Computed values

Crystal  Symmetry  System  Method  Heat-carrier mean free path (median) [nm]  Median phonon group velocity (heat-carrying modes) [km s⁻¹]  τ_median of heat-conducting phonons [ps]
GaSi3C3N  Pm  at 300 K  r²SCAN  840  5.9  120